First-principles data

1. Rb2Sr2NpO6 [C2/m]: DFT-r2SCAN n-type DOS effective mass 11 m_e, conduction band effective density of states N<sub>c</sub> at room temperature 9.4e+20 cm^-3, E(next same-spin CB) − E(lowest CB) 0.00 eV, absolute energy difference between the majority- and minority-spin conduction band edges 0.09 eV, hole DOS mass m<sub>dh</sub> 30 m_e, effective density of states in the valence band at room temperature 4.2e+21 cm^-3
2. Ca₂CeCl₈ [C2/m]: r2SCAN+rVV10 n-type DOS effective mass 39 m_e, conduction band effective density of states N<sub>c</sub> at room temperature 6e+21 cm^-3, ΔE to next CB 0.10 eV, hole effective mass 4.2 m_e, hole DOS mass m<sub>dh</sub> 5.6 m_e, effective density of states in the valence band at room temperature 3.3e+20 cm^-3
3. MgP<sub>4</sub>O<sub>11</sub> [Cmce]: DFT-r2SCAN n-type DOS effective mass 0.57 m_e, conduction band effective density of states N<sub>c</sub> at room temperature 1.1e+19 cm^-3, ΔE to next CB 0.77 eV, hole DOS mass m<sub>dh</sub> 20 m_e, effective density of states in the valence band at room temperature 2.2e+21 cm^-3, energy separation ΔE to the next valence band 0.00 eV
4. Ba<sub>2</sub>PbB<sub>2</sub>S<sub>6</sub> [C2/m]: r2SCAN+rVV10 n-type DOS effective mass 0.54 m_e, conduction band effective density of states N<sub>c</sub> at room temperature 9.9e+18 cm^-3, ΔE to next CB 1.21 eV, hole effective mass 0.65 m_e, hole DOS mass m<sub>dh</sub> 1.2 m_e, effective density of states in the valence band at room temperature 3.3e+19 cm^-3
5. K<sub>2</sub>Zn<sub>3</sub>O<sub>4</sub> [C2/c]: DFT-r2SCAN n-type DOS effective mass 0.33 m_e, conduction band effective density of states N<sub>c</sub> at room temperature 4.7e+18 cm^-3, ΔE to next CB 3.02 eV, hole effective mass 2.7 m_e, hole DOS mass m<sub>dh</sub> 4.3 m_e, effective density of states in the valence band at room temperature 2.2e+20 cm^-3
6. Na5YW4O16 [I41/a]: DFT-r2SCAN n-type DOS effective mass 4.4 m_e, conduction band effective density of states N<sub>c</sub> at room temperature 2.3e+20 cm^-3, ΔE to next CB 0.01 eV, hole effective mass 13 m_e, hole DOS mass m<sub>dh</sub> 13 m_e, effective density of states in the valence band at room temperature 1.2e+21 cm^-3
7. Sr2Ti3O8 [C2/m]: DFT-r2SCAN n-type DOS effective mass 4.8 m_e, conduction band effective density of states N<sub>c</sub> at room temperature 2.7e+20 cm^-3, ΔE to next CB 0.05 eV, hole effective mass 2.7 m_e, hole DOS mass m<sub>dh</sub> 5.9 m_e, effective density of states in the valence band at room temperature 3.6e+20 cm^-3
8. K<sub>2</sub>TlMnCl<sub>8</sub> [P-1]: r2SCAN+U+rVV10 n-type DOS effective mass 3.7 m_e, conduction band effective density of states N<sub>c</sub> at room temperature 1.8e+20 cm^-3, E(next same-spin CB) − E(lowest CB) 1.20 eV, absolute energy difference between the majority- and minority-spin conduction band edges 1.08 eV, hole effective mass 4.6 m_e, hole DOS mass m<sub>dh</sub> 5.0 m_e
9. Bi<sub>17</sub>W<sub>3</sub>O<sub>34</sub> [P1]: r2SCAN+U n-type DOS effective mass 2.8 m_e, conduction band effective density of states N<sub>c</sub> at room temperature 1.2e+20 cm^-3, E(next same-spin CB) − E(lowest CB) 0.12 eV, absolute energy difference between the majority- and minority-spin conduction band edges 0.01 eV, hole effective mass 37 m_e, hole DOS mass m<sub>dh</sub> 8.0 m_e
10. Rb<sub>4</sub>RhO<sub>4</sub> [I4/m]: DFT-r2SCAN n-type DOS effective mass 27 m_e, conduction band effective density of states N<sub>c</sub> at room temperature 3.5e+21 cm^-3, E(next same-spin CB) − E(lowest CB) 0.00 eV, hole DOS mass m<sub>dh</sub> 24 m_e, effective density of states in the valence band at room temperature 3e+21 cm^-3, energy separation to the next valence band of the same spin 0.06 eV
11. RbK₂BiBr₆ [R3]: r2SCAN+rVV10 n-type DOS effective mass 4.9 m_e, conduction band effective density of states N<sub>c</sub> at room temperature 2.8e+20 cm^-3, ΔE to next CB 0.07 eV, hole effective mass 21 m_e, hole DOS mass m<sub>dh</sub> 13 m_e, effective density of states in the valence band at room temperature 1.2e+21 cm^-3
12. Tm<sub>2</sub>(CO<sub>3</sub>)<sub>3</sub> [I2<sub>1</sub>3]: DFT-r2SCAN n-type DOS effective mass 10 m_e, conduction band effective density of states N<sub>c</sub> at room temperature 7.9e+20 cm^-3, ΔE to next CB 0.00 eV
13. CsTlIn<sub>2</sub>Br<sub>8</sub> [I-4]: r2SCAN+rVV10 n-type DOS effective mass 2.9 m_e, conduction band effective density of states N<sub>c</sub> at room temperature 1.2e+20 cm^-3, ΔE to next CB 0.39 eV, hole effective mass 7.1 m_e, hole DOS mass m<sub>dh</sub> 9.3 m_e, effective density of states in the valence band at room temperature 7.2e+20 cm^-3
14. RbW2MoO8 [P-3m1]: r2SCAN+U n-type DOS effective mass 3.4 m_e, conduction band effective density of states N<sub>c</sub> at room temperature 1.6e+20 cm^-3, E(next same-spin CB) − E(lowest CB) 0.13 eV, hole effective mass 3.1 m_e, hole DOS mass m<sub>dh</sub> 7.7 m_e, effective density of states in the valence band at room temperature 5.4e+20 cm^-3
15. Al<sub>3</sub>BC [P6<sub>3</sub>/mmc]: DFT-r2SCAN n-type DOS effective mass 0.67 m_e, conduction band effective density of states N<sub>c</sub> at room temperature 1.4e+19 cm^-3, ΔE to next CB 0.28 eV, hole effective mass 0.57 m_e, hole DOS mass m<sub>dh</sub> 1.3 m_e, effective density of states in the valence band at room temperature 3.8e+19 cm^-3
16. Rb<sub>2</sub>HgMnBr<sub>6</sub> [C2/m]: r2SCAN+U+rVV10 n-type DOS effective mass 0.36 m_e, conduction band effective density of states N<sub>c</sub> at room temperature 5.4e+18 cm^-3, E(next same-spin CB) − E(lowest CB) 1.05 eV, hole effective mass 0.61 m_e, hole DOS mass m<sub>dh</sub> 1.3 m_e, effective density of states in the valence band at room temperature 3.7e+19 cm^-3
17. HgP2 [R3m]: r2SCAN+rVV10 n-type DOS effective mass 1.0 m_e, conduction band effective density of states N<sub>c</sub> at room temperature 2.6e+19 cm^-3, ΔE to next CB 0.92 eV, hole effective mass 0.62 m_e, hole DOS mass m<sub>dh</sub> 7.0 m_e, effective density of states in the valence band at room temperature 4.7e+20 cm^-3
18. Pb<sub>2</sub>ZnNpO<sub>8</sub> [Cmmm]: DFT-r2SCAN n-type DOS effective mass 2.4 m_e, conduction band effective density of states N<sub>c</sub> at room temperature 9.2e+19 cm^-3, E(next same-spin CB) − E(lowest CB) 0.01 eV, hole DOS mass m<sub>dh</sub> 26 m_e, effective density of states in the valence band at room temperature 3.3e+21 cm^-3, energy separation to the next valence band of the same spin 0.28 eV
19. KUO<sub>3</sub>Br [Cmcm]: DFT-r2SCAN n-type DOS effective mass 20 m_e, conduction band effective density of states N<sub>c</sub> at room temperature 2.3e+21 cm^-3, ΔE to next CB 0.00 eV, hole effective mass 3.2 m_e, hole DOS mass m<sub>dh</sub> 4.5 m_e, effective density of states in the valence band at room temperature 2.4e+20 cm^-3
20. antifluorite K<sub>2</sub>Te: r2SCAN+rVV10 n-type DOS effective mass 0.31 m_e, conduction band effective density of states N<sub>c</sub> at room temperature 4.4e+18 cm^-3, ΔE to next CB 2.75 eV, hole effective mass 16 m_e, hole DOS mass m<sub>dh</sub> 47 m_e, effective density of states in the valence band at room temperature 8.1e+21 cm^-3
21. Cs<sub>2</sub>PbUS<sub>4</sub> [P2/m]: r2SCAN+rVV10 n-type DOS effective mass 3.9 m_e, conduction band effective density of states N<sub>c</sub> at room temperature 1.9e+20 cm^-3, E(next same-spin CB) − E(lowest CB) 0.09 eV, hole effective mass 2.6 m_e, hole DOS mass m<sub>dh</sub> 5.3 m_e, effective density of states in the valence band at room temperature 3e+20 cm^-3
22. HoAgTe<sub>2</sub> [P-42<sub>1</sub>m]: r2SCAN+rVV10 n-type DOS effective mass 0.74 m_e, conduction band effective density of states N<sub>c</sub> at room temperature 1.6e+19 cm^-3, ΔE to next CB 0.04 eV, hole effective mass 0.43 m_e, hole DOS mass m<sub>dh</sub> 0.42 m_e, effective density of states in the valence band at room temperature 6.9e+18 cm^-3
23. CaNiF<sub>5</sub> [C2/c]: r2SCAN+U n-type DOS effective mass 6.8 m_e, conduction band effective density of states N<sub>c</sub> at room temperature 4.5e+20 cm^-3, E(next same-spin CB) − E(lowest CB) 1.44 eV, hole effective mass 2.8 m_e, hole DOS mass m<sub>dh</sub> 6.7 m_e, effective density of states in the valence band at room temperature 4.3e+20 cm^-3
24. BiFe<sub>2</sub>Cl<sub>8</sub> [C2/m]: r2SCAN+U+rVV10 n-type DOS effective mass 7.1 m_e, conduction band effective density of states N<sub>c</sub> at room temperature 4.7e+20 cm^-3, E(next same-spin CB) − E(lowest CB) 1.66 eV, hole effective mass 7.7 m_e, hole DOS mass m<sub>dh</sub> 9.7 m_e, effective density of states in the valence band at room temperature 7.6e+20 cm^-3